Calculations on ordered Hf0.5Ti0.5Rh in Fm-3m, No. 225 with DFT (r2SCAN) yield a L* of 64, a CIELAB a* of 6, a b* of -5 and a chroma (C*ab) of 8.
Calculations on HfN in P63/mmc, No. 194 with DFT (r2SCAN) yield a L* of 67, a CIELAB a* of 14, a b* of 13 and a chroma (C*ab) of 19.